AuRh2Mg5 (space group Pbam, orthorhombic) | r2SCAN | nearest neighbours (Mg–Au): 2.67 Å | nearest neighbours (Mg–Rh): 2.74 Å
LaCa3P2N (space group Immm, orthorhombic) | r2SCAN+SOC (remark: The undoped crystal's own electrons and holes change the coefficient by 10 μV/K or more up to 10¹⁸ per cm³ at 900 K, and the second set's often at heavier doping and lower temperature too. Those values hang on the gap, and on giving electrons and holes the same relaxation time. r2SCAN usually makes a gap too narrow. HSE06 gives these bands a gap of 1.41 eV) | undoped conductivity over relaxation time (600 K): 0.0012 ×10¹⁸ per Ω m s | undoped conductivity over relaxation time (900 K): 0.038 ×10¹⁸ per Ω m s
BaCu2SnS4 (space group P3121), electrons | r2SCAN+SOC (remark: The undoped crystal's own electrons and holes change the coefficient by 10 μV/K or more up to 10¹⁸ per cm³ at 900 K, and the second set's often at heavier doping and lower temperature too. Those values hang on the gap, and on giving electrons and holes the same relaxation time. r2SCAN usually makes a gap too narrow. HSE06 gives these bands a gap of 1.60 eV) | Seebeck coefficient at 600 K (doping 1e+18 per cm³): -364 μV/K | Seebeck coefficient at 600 K (doping 1e+19 per cm³): -181 μV/K | Seebeck coefficient at 600 K (doping 1e+20 per cm³): -59 μV/K
RbHoSe2(10-14) (R-3m) with a platinum manganese (110) (P4/mmm) overlayer, coincidence cell 2 | r2SCAN+rVV10 | shortest distance across: 2.52 Å | interface dipole: 1.30 eV
famatinite Cu3SbS4 (space group I-42m), +2% uniaxial strain along [100] | HSE06 (remark: doubtful) | theoretical smallest direct gap: 0.792 eV; vs expt.: unstrained Cu3SbS4 (famatinite, I-42m): band gap 0.74 eV (298 K)
TlTi2Br6 (space group C2/m) | HSE06 | sizes of the largest moments within atomic spheres (Ti): 1.24 μB
GaCuPd2 (space group P4/mmm, tetragonal) | r2SCAN | permittivity at 633 nm (ε1): -7.2 | permittivity at 633 nm (ε2): 19
PtMg2Si (space group P63/mmc, hexagonal) | r2SCAN+SOC (remark: The undoped crystal's own electrons and holes change the coefficient by 10 μV/K or more up to 10²¹ per cm³ at 300 K, up to 10²¹ at 600 K and up to 10²¹ at 900 K, and the second set's often at heavier doping and lower temperature too. Those values hang on the overlap, and on giving electrons and holes the same relaxation time) | undoped Seebeck coefficient (300 K): 1 μV/K | undoped Seebeck coefficient (600 K): 2 μV/K | undoped Seebeck coefficient (900 K): 2 μV/K
ordered AuTe0.5S0.5 (space group Cm, monoclinic) | r2SCAN+SOC (remark: The undoped crystal's own electrons and holes change the coefficient by 10 μV/K or more up to 10²⁰ per cm³ at 300 K, up to 10²¹ at 600 K and up to 10²¹ at 900 K, and the second set's often at heavier doping and lower temperature too. Those values, of which some even have their sign reversed, hang on the overlap, and on giving electrons and holes the same relaxation time. r2SCAN can close a real gap. HSE06 gives these bands no gap) | undoped Seebeck coefficient (third, 300 K): 47 μV/K | undoped Seebeck coefficient (third, 600 K): 49 μV/K | undoped Seebeck coefficient (third, 900 K): 36 μV/K
PdNi8 (space group I4/mmm, tetragonal) | r2SCAN | field gradient Vzz (Pd): 0.66 ×10²¹ V/m² | field gradient's asymmetry (Pd): 0.00 | quadrupole coupling size (Pd): 10.6 MHz | highest NQR line (Pd): 3.17 MHz
Mo3V2O14 (space group P21/m, monoclinic), Cu in an interstitial position (Cu_i) | r2SCAN | volume that one added Cu atom takes up: -8.9 Å³ | change of the cell's net moment with one Cu atom added: 1.01 μB
ZnSrAsF (space group P4/nmm, tetragonal) | r2SCAN+SOC (remark: The undoped crystal's own electrons and holes change the coefficient by 10 μV/K or more up to 10¹⁸ per cm³ at 900 K, and the second set's often at heavier doping and lower temperature too. Those values hang on the gap, and on giving electrons and holes the same relaxation time. r2SCAN usually makes a gap too narrow. HSE06 gives these bands a gap of 1.42 eV) | undoped conductivity over relaxation time (600 K): 0.00052 ×10¹⁸ per Ω m s | undoped conductivity over relaxation time (900 K): 0.023 ×10¹⁸ per Ω m s
Zn6Ca (space group Pnma, orthorhombic) | r2SCAN | states at the Fermi level per eV per atom of its element (Ca 3d): 0.38 | states at the Fermi level per eV per atom of its element (Zn 3d): 0.006
RbCO3 (space group R-3c, rhombohedral), biaxial ε_∥ = -3.6%, (11-20) plane | r2SCAN | lattice constant c: 20.35 Å | density: 2.487 g/cm³ | mean distance to the nearest neighbour: 1.579 Å | shortest distance from Rb to its first shell of neighbours: 2.828 Å | longest distance from Rb to its first shell of neighbours: 2.910 Å | strain normal to the (11-20) plane: 3.637 %
GdP7 (space group P21/c, monoclinic) | r2SCAN | electrons per atom (filled shells, Gd 5d): 1.9 | band centre from the valence band top (filled shells, Gd 5d): -2.81 eV | electrons per atom (filled shells, Gd 4f): 7.1 | band centre from the valence band top (filled shells, Gd 4f): -5.24 eV | electrons per atom (filled shells, P 3p): 3.4 | band centre from the valence band top (filled shells, P 3p): -4.04 eV
titanium(0001) (P63/mmc) with a hafnium oxide (001) (P42/nmc) (distorted by relaxation) overlayer | r2SCAN+rVV10 (remark: carriers leaked into the film; this method missed its lab check) | electronic permittivity of the film along the normal: 4.48